At the PBEsol level, IrLaP (I41md, No. 109) shows a unit cell volume (12 atoms) of 240.8 Å³ and a volume per atom of 20.07 Å³.
At the r2SCAN+rVV10 level, Mg(ClO4)2 (R-3) shows a unit cell volume (hexagonal axes, 33 atoms) of 424.4 Å³.